Computed values

PBE gives ordered Al₁.₅In₀.₅NAs (P3m1) a conventional cell volume (8 atoms) of 143.2 Å³ and a volume per atom of 17.91 Å³.
r²SCAN gives y-yttrium disilicate a conventional cell volume (22 atoms) of 282.7 Å³.
r2SCAN+rVV10 predicts that HgMg₂Li₃ (Amm2) has a cell volume V of 223.7 Å³ and a number of formula units Z of 2.
PET-OMAD-S (machine-learned potential) predicts that SnSi₅ (Imm2) has a unit cell volume of 264.3 Å³ and a number of formula units Z of 2.